Computed values

Formula, Symmetry, Case, Method, Remark, Result
Tc2LaSi2B, P4/mmm, -, r2SCAN, -, volume per atom 16.1 A^3/atom
omega-phase titanium, -, at 12 gigapascals, PBEsol, without LO-TO splitting, ω_max(Γ) 243 1/cm
lanthanum tantalate (LaTaO4), I41/a, -, HSE06, -, calculated direct gap E_g^dir 6.56 eV; density 7.53 g/cm3; formation energy with respect to competing phases 15 meV atom⁻¹
anatase titanium dioxide, -, -, PBEsol, -, lowest q = 0 optical phonon frequency ν_opt (minus sign if imaginary) 134.7 1/cm
Ca2IrGaC6 (calcium iridium gallium carbide), P-6m2, -, r2SCAN, -, enthalpy of formation -0.30 eV atom⁻¹
Ti3Mn2Al2B3 (titanium manganese aluminum boride), R-3m, -, PBE, -, maximum local spin moment 1.690 μ_B
Be2KBr3Cl2, C2, -, r²SCAN+rVV10, -, enthalpy of formation -1.58 eV atom⁻¹
KAu3Se2, P-3m1, -, r2SCAN, -, enthalpy of formation -0.47 eV atom⁻¹
CoNa5O4F2, P-1, -, r2SCAN, -, calculated direct gap E_g^dir 1.23 eV
ThAs2O7, Cmcm, -, PBE, -, volume per atom 20.8 A^3/atom
alpha-zirconium monosilicide, -, "(001) in-plane biaxial strain of +3%, no out-of-plane cell relaxation", PBEsol, -, N(E) within ~0.2 eV of E_F 0.269 states/eV per atom; strain energy E_s 32.58 meV atom⁻¹; mean in-plane stress σ_∥ (positive = tensile) 9.364 GPa
MgCdCl4 (magnesium cadmium chloride), C2/m, "2D slab, 2 ML", HSE06, -, calculated minimum vertical band gap 5.530 eV